Simulation summary

r2SCAN+rVV10 run on Bi3La4Se [P2/c] finished: volume of the conventional unit cell (Z = 2) = 549.3 Å³, volume per atom = 34.33 Å³
r2SCAN+rVV10 run on Ga3B2As5 [R3m] finished: unit cell volume (hexagonal axes, 30 atoms) = 566.0 Å³
PET-OMat-S (machine-learned potential) run on IrRu5CrTi [Amm2] finished: volume of the conventional unit cell = 222.6 Å³, number of formula units Z = 2, volume per atom = 13.91 Å³
DFT (PBE) run on ZrSi2CGe2 [P3m1] finished: cell volume (Z = 1) = 101.0 Å³, volume per atom = 16.83 Å³
r2SCAN meta-GGA run on Cu2Pd2Hf3As4 [Pm] finished: cell volume V = 191.7 Å³, number of atoms in the cell = 11
HSE03 run on MoP [P-6m2] finished: unit cell volume (Z = 1) = 28.23 Å³
r2SCAN meta-GGA run on Pd8YSr3 [R3m] finished: cell volume V (hexagonal axes, Z = 3) = 713.9 Å³, volume per atom = 19.83 Å³
DFT (PBEsol) run on KNa2YBr6 [R3] finished: unit cell volume (hexagonal axes, Z = 3) = 974.4 Å³
r2SCAN+rVV10 run on V2Nb4K4O17 [P-3m1] finished: unit cell volume (27 atoms) = 378.3 Å³
r2SCAN meta-GGA run on Ac2SiO7C [P-1] finished: unit cell volume = 305.4 Å³, number of formula units Z = 2
r2SCAN+rVV10 run on NbCrYO7 [P21/c] finished: unit cell volume = 570.4 Å³, number of atoms in the cell = 40, volume per atom = 14.26 Å³
HSE06 hybrid DFT run on Cs2Bi2O5 [P1] finished: cell volume V (9 atoms) = 212.6 Å³, volume per atom = 23.62 Å³